| Compound | Space group | Theory | Energy of formation [eV/atom] |
|---|---|---|---|
| BaSrZr2O6 | Cmmm | r²SCAN | -3.57 |
| Mg2Mn3O8 | R-3m, No. 166 | r2SCAN+U | -2.13 |